Calculated properties

CuYSiSe4 [I-4] / r²SCAN+rVV10 / volume: 22.8 Å³ per atom